Simulation summary

r²SCAN predicts that TaNb2Tc3 (P4/mmm) has a plasma frequency of 5.52 eV, a rms Fermi velocity of 8.55 ×10⁵ m/s, a resistivity times mean free path of 14.1 ×10⁻¹⁶ Ω m², a lowest plasma frequency of 5.37 eV, a highest plasma frequency of 5.60 eV and a resistivity times mean free path along best axis of 13.9 ×10⁻¹⁶ Ω m². r²SCAN predicts that orthorhombic In5RuSc6 (Cmmm) has a plasma frequency of 1.99 eV, a rms Fermi velocity of 2.73 ×10⁵ m/s, a resistivity times mean free path of 37.6 ×10⁻¹⁶ Ω m², a lowest plasma frequency of 1.82 eV, a highest plasma frequency of 2.14 eV and a resistivity times mean free path along best axis of 33.5 ×10⁻¹⁶ Ω m².